First-principles data

| crystal | space group | functional | result |
|---|---|---|---|
| YbCoH₃ | Pm-3m, #221 | r2SCAN | number of 5d electrons per ytterbium atom in filled states 1.8; occupied Yb 5d band center relative to the valence band maximum -5.48 eV; number of 4f electrons per ytterbium atom in filled states 13.8; occupied Yb 4f band center relative to the valence band maximum -0.13 eV; number of 3d electrons per cobalt atom in filled states 7.9; occupied Co 3d band center relative to the valence band maximum -2.55 eV |
| C₁₀H₁₆BrN₃ | Cc, #9 | r2SCAN+rVV10 | number of 2p electrons per carbon atom in filled states 2.9; occupied C 2p band center relative to the valence band maximum -4.29 eV; number of 1s electrons per hydrogen atom in filled states 0.7; occupied H 1s band center relative to the valence band maximum -5.54 eV; number of 2p electrons per nitrogen atom in filled states 4.0; occupied N 2p band center relative to the valence band maximum -5.31 eV |
| La3AsP2 | I4/mmm | r2SCAN+rVV10 | number of 5d electrons per lanthanum atom in filled states 1.9; number of 4f electrons per lanthanum atom in filled states 0.2; La 4f-band center vs. EF (occupied states) -1.15 eV; number of 4s electrons per arsenic atom in filled states 1.6; As 4s-band center vs. EF (occupied states) -9.48 eV; number of 4p electrons per arsenic atom in filled states 3.9 |
| ZnRh₂Te₄ | Fd-3m, #227 | r2SCAN+rVV10 | number of 5p electrons per tellurium atom in filled states 4.3; occupied Te 5p band center relative to the valence band maximum -3.49 eV |